Computed values

crystal; symmetry; case; method; ħω_p (Drude) [eV]
trigonal NaW3O9; P-3m1, trigonal; wavelength: 633, thickness: 10; r2SCAN, from the optical spectrum; 4.09
trigonal K3F2; P-3m1, trigonal; -; r2SCAN+rVV10, from the optical spectrum; 2.48
antiperovskite Sr3PbN; -; -; r2SCAN, from the optical spectrum; 2.52
hexagonal Ti2PoS3; P-6m2, hexagonal; wavelength: 633, thickness: 10; r2SCAN, from the optical spectrum; 4.63
tetragonal CsPt2Bi2; I4/mmm, tetragonal; wavelength: 1550, thickness: 10; PBE, from the optical spectrum; 4.00
tetragonal SrPd2Al2; P4/nmm, tetragonal; -; r2SCAN, from the optical spectrum; 5.02
rhombohedral LiHfS2; R-3m, rhombohedral; -; r2SCAN+rVV10, from the optical spectrum; 4.61
MgPdGa; Pnma; -; r2SCAN, from the optical spectrum; 5.36
cubic CoIrP; F-43m, cubic; -; r2SCAN, from the optical spectrum; 6.73
trigonal CaZnI; P-3m1, trigonal; -; r2SCAN+rVV10, from the optical spectrum; 3.57
cubic TlSe; Fm-3m, cubic; -; r2SCAN, from the optical spectrum; 6.14
cubic Li2SnSb; Fm-3m, cubic; -; r2SCAN, from the optical spectrum; 9.15
Cd12Si23C23; P3m1; wavelength: 450, thickness: 10; PBEsol, from the optical spectrum; 3.10
trigonal ZrTi3Sn2C2; P3m1, trigonal; -; r2SCAN, from the optical spectrum; 4.28
tetragonal Y2MgRu2; I4/mmm, tetragonal; -; r2SCAN, from the optical spectrum; 4.29
orthorhombic Ca3Ga8; Immm, orthorhombic; -; r2SCAN, from the optical spectrum; 4.33
tetragonal CuHgS2; I-42d, tetragonal; -; r2SCAN, from the optical spectrum; 3.48
B1 InSe; -; -; r2SCAN, from the optical spectrum; 6.53
monoclinic ScTiNi2Si2; P2_1/m, monoclinic; -; r2SCAN, from the optical spectrum; 1.81
trigonal MgHf2N3; P-3m1, trigonal; wavelength: 633, thickness: 10; PBEsol, from the optical spectrum; 4.66
cubic CaZrPt; F-43m, cubic; wavelength: 633, thickness: 10; PBEsol, from the optical spectrum; 4.10
L12 TiPd3; Pm-3m; -; r2SCAN, from the optical spectrum; 2.67
tetragonal Ba2MgGe2; P4/mbm, tetragonal; -; r2SCAN+rVV10, from the optical spectrum; 2.18
orthorhombic CaPtN; Pmmm, orthorhombic; -; r2SCAN+rVV10, from the optical spectrum; 5.21
NaCaPt2P2; P-6m2; -; r2SCAN+rVV10, from the optical spectrum; 6.01
hexagonal BaCu2Si; P6_3/mmc, hexagonal; -; r2SCAN+rVV10, from the optical spectrum; 4.35
rhombohedral Sn2TaS2; R3m, rhombohedral; wavelength: 633, thickness: 10; PBE, from the optical spectrum; 5.27
monoclinic ThCBr; C2/m, monoclinic; -; r2SCAN+rVV10, from the optical spectrum; 2.97
tetragonal MgCdIn; P4mm, tetragonal; -; r2SCAN, from the optical spectrum; 7.92
tetragonal CuIn2Se4; I-4, tetragonal; -; r2SCAN+rVV10, from the optical spectrum; 2.58
tetragonal SrLu2Pd3; P4/mmm, tetragonal; -; r2SCAN, from the optical spectrum; 5.45
cubic PdAl2; Fm-3m, cubic; wavelength: 633, thickness: 10; PBEsol, from the optical spectrum; 8.37